Calculated properties

r²SCAN run on silver(II) disulfate (AgS2O7) [P-1, No. 2] finished: energy above hull = 0.0 meV/atom, cohesive energy = 3.94 eV/atom, density = 3.09 g/cm³
MACE-MPA-0 (machine-learned potential) run on Pb2Cd2ZnSe5 [Cm, No. 8] finished: volume = 31.7 Å³/atom
r²SCAN run on Mo2FeNi6 [C2/m, No. 12] finished: nearest neighbours (Ni–Ni) = 2.50 Å, nearest neighbours (Mo–Ni) = 2.51 Å, nearest neighbours (Mo–Fe) = 2.53 Å
r2SCAN+rVV10 with HSE06 band edges run on Zn3TeSe2 [Cc, No. 9], interstitial tellurium, at the chemical potential limit most favorable to the defect finished: formation energy with Fermi level at valence band top (charge +2) = 2.39 eV, formation energy with Fermi level at valence band top (charge +1) = 2.63 eV
r²SCAN run on lithium orthoniobate (Li3NbO4) [Pmn2_1, No. 31] finished: strongest infrared line = 711 cm-1, strongest infrared line's intensity = 899 km/mol, total infrared intensity = 4819 km/mol, highest polar longitudinal frequency = 867 cm-1
MACE-MPA-0 (machine-learned potential) run on In3Al3N2As4 [P3m1, No. 156] finished: shear modulus (Hill average) = 28.14 GPa, Young's modulus (Hill average) = 75.14 GPa, elastic constant C11 = 116.7 GPa, elastic constant C12 = 54.89 GPa, elastic constant C13 = 50.68 GPa, elastic constant C33 = 137.9 GPa
r²SCAN run on Zr4ZnAl [I422] finished: quadrupole coupling size (Zn) = 10.2 MHz, highest NQR line (Zn) = 3.07 MHz, field gradient Vzz (Al) = 1.67 ×10²¹ V/m², field gradient's asymmetry (Al) = 0.00, quadrupole coupling size (Al) = 5.90 MHz, highest NQR line (Al) = 1.77 MHz
HSE06 run on Cr3B2 [P4/mbm, No. 127] finished: calculated band gap = 0.00 eV; vs measured: Cr3B2 (phase not stated): band gap = 0 eV (metallic, no gap)
r2SCAN shifted to the HSE06 gap run on EuReH9 [P6_3/mmc, No. 194] finished: refractive index at 589 nm (across c) = 2.14, refractive index at 589 nm (along c) = 2.30
r2SCAN+rVV10 run on Ca2Ni [Pnma] finished: elastic constant (C11) = 39.0 GPa, elastic constant (C12) = 17.8 GPa, elastic constant (C13) = 14.6 GPa, elastic constant (C22) = 56.8 GPa, elastic constant (C23) = 13.3 GPa, elastic constant (C33) = 48.4 GPa
r²SCAN run on Mn3Pd12Bi [P4/mmm, No. 123] finished: log moment slope with log volume = 0.17, hydrostatic bulk modulus = 157 GPa
r2SCAN+rVV10 run on Rh2Se [Cmcm] finished: exfoliation energy = 28.7 meV/Å², exfoliation energy = 70 meV/atom, layer states at Fermi level = 0.47 per eV per atom, layer work function = 4.68 eV, layer thickness between outermost nuclei = 4.90 Å
HSE06 run on amorphous 29.9Y2O3–51.4SiO2–9Al2O3–9.7TiO2 (mol%) (remark: a learned potential made the glass) finished: calculated gap with tail states = 5.169 eV
r²SCAN run on Mn4GaSnC2 [P-6m2, No. 187] finished: formation energy = -0.03 eV/atom
PET-OMat-S (machine-learned potential) run on Sn2GeSi5 [P3m1, No. 156], +1.6% (0001) biaxial strain finished: energy relative to the unstrained cell = 5.566 meV/atom, mean in-plane stress, positive in tension = 2.222 GPa
r2SCAN+D3(BJ)-ATM run on Na3PS4 [Pmn21] (remark: doubtful: it includes the strain energy of another functional's geometry) finished: formation energy = -1.06 eV/atom